Computed values

When PaN (space group Fm-3m) is calculated with the bands' velocities (r2SCAN, with PBEsol's spin-orbit correction), the r2SCAN plasma frequency is 4.22 eV.

When Ta4W3Ru (space group Pmmm) is calculated with the bands' velocities (r2SCAN, with PBEsol's spin-orbit correction), the r2SCAN plasma frequency is 5.42 eV.

We ran r²SCAN on Li₄Mg₂GaAl (space group Cmm2, orthorhombic) and found that its r2SCAN plasma frequency is 6.03 eV, its electrical resistivity due to phonon scattering at 77 K, calculated with Ziman's formula and the r2SCAN functional is 1.11 μΩ-cm, its Drude mean free time of electrons at 300 K from the r2SCAN functional is 14.7 fs, its temperature coefficient of the phonon-limited resistivity at 300 K in r2SCAN is 0.391 % per K, its r2SCAN electrical resistivity anisotropy ratio (max/min) is 1.13 and its electrical resistivity due to phonon scattering at 300 K in the direction of highest conductivity, calculated with r²SCAN is 8.80 μΩ-cm.